Simulation summary

DFT (r2SCAN) gives Ba2 Ga1 Si3 Zn4 [P-4m2] a bulk modulus of 63 GPa.
PET-OMat-S (machine-learned potential) gives epsilon1-Cu3Ge (+0.75% biaxial strain in the (001) plane) a lowest optical phonon at the zone centre (negative if imaginary) of 99.93 cm⁻¹.